First-principles data

Within DFT-PBE, SnSi₄CGe₄ in R3m, No. 160 is found to have a volume of the conventional unit cell (hexagonal axes, Z = 3) of 633.2 Å³ and a volume per atom of 21.11 Å³.
Zr₃TiNb₂Ge₄ in Amm2, No. 38 was studied in DFT-PBEsol, where its volume of the conventional unit cell equals 349.9 Å³ and its number of formula units Z equals 2.
Within DFT (r2SCAN), OsZnGaGe in P4₂nm, No. 102 is found to have a volume of the conventional unit cell (Z = 4) of 280.3 Å³.
Within DFT-PBE, Pb₆SSe₅ in C2/m, No. 12 is found to have a volume of the conventional unit cell (Z = 2) of 709.2 Å³.
Sc₄Ni₃Sn in C2/m, No. 12 was studied in DFT-PBEsol, where its volume of the conventional unit cell (Z = 2) equals 269.2 Å³.
YAgAl in P-6m2, No. 187 was studied in DFT (r2SCAN), where its volume of the conventional unit cell equals 129.5 Å³, its number of atoms in the cell equals 6 and its volume per atom equals 21.59 Å³.
Within DFT-PBEsol, GaP in R-3m, No. 166 is found to have a volume of the conventional unit cell (hexagonal axes) of 241.9 Å³ and a number of formula units Z of 6.
Within r²SCAN+rVV10, La₄As₃ in I-43d, No. 220 is found to have a volume of the conventional unit cell (Z = 4) of 773.4 Å³.
MnFeP₂ in Pmn2₁, No. 31 was studied in DFT-PBEsol, where its volume of the conventional unit cell (8 atoms) equals 88.30 Å³.
Within DFT (r2SCAN), Y₃Mn₂CoSi₃ in P4/nmm, No. 129 is found to have a volume of the conventional unit cell of 336.2 Å³ and a number of atoms in the cell of 18.
Within MACE-MPA-0 (machine-learned potential), Mn₄Fe₈NiPt in C2, No. 5 is found to have a volume of the conventional unit cell of 327.5 Å³ and a number of atoms in the cell of 28.
NbCo3Te4 in P-43m was studied in DFT-PBEsol, where its volume of the conventional unit cell equals 174.2 Å³, its number of formula units Z equals 1 and its volume per atom equals 21.77 Å³.
Within r²SCANh, Ba3ZnO4 in R-3c is found to have a volume of the conventional unit cell (hexagonal axes) of 890.4 Å³, a number of atoms in the cell of 48 and a volume per atom of 18.55 Å³.
Within PET-OMat-S (machine-learned potential), ordered Ge₀.₁₂₅Si₀.₈₇₅ in Cm, No. 8 is found to have a volume of the conventional unit cell of 332.3 Å³, a number of atoms in the cell of 16 and a volume per atom of 20.77 Å³.
Ta₃Al₅ in Cmmm, No. 65 was studied in DFT (LDA), where its volume of the conventional unit cell equals 251.0 Å³, its number of formula units Z equals 2 and its volume per atom equals 15.69 Å³.
Rb2SrZn2Se4 in C2/m was studied in DFT (r2SCAN), where its volume of the conventional unit cell equals 536.0 Å³ and its number of formula units Z equals 2.
Within DFT-PBEsol, Ga₂AlP₃ in Imm2, No. 44 is found to have a volume of the conventional unit cell (12 atoms) of 242.7 Å³.
Sr2YAgSe4 in P2/m was studied in SevenNet-l3i5 (machine-learned potential), where its volume of the conventional unit cell equals 221.4 Å³, its number of atoms in the cell equals 8 and its volume per atom equals 27.68 Å³.
Within DFT (r2SCAN), Lu4NiGa12 in Im-3m is found to have a volume of the conventional unit cell (Z = 2) of 590.9 Å³.
Within r²SCAN+U, MnMoO₃(SeO₃)·H₂O in P-1, No. 2 is found to have a volume of the conventional unit cell (24 atoms) of 285.4 Å³ and a volume per atom of 11.89 Å³.
InAlPSb in Pmm2, No. 25 was studied in DFT-PBEsol, where its volume of the conventional unit cell equals 86.51 Å³ and its number of formula units Z equals 1.
Within PET-OMat-S (machine-learned potential), Ti2Fe2RhPdAl2 in P-4m2 is found to have a volume of the conventional unit cell of 108.0 Å³, a number of formula units Z of 1 and a volume per atom of 13.50 Å³.
Within MACE-MPA-0 (machine-learned potential), LuYSc2O6 in P4/mmm is found to have a volume of the conventional unit cell (10 atoms) of 128.2 Å³.
Within MACE-MPA-0 (machine-learned potential), TaNb₅N₁₀ in Cm, No. 8 is found to have a volume of the conventional unit cell of 421.2 Å³, a number of formula units Z of 2 and a volume per atom of 13.16 Å³.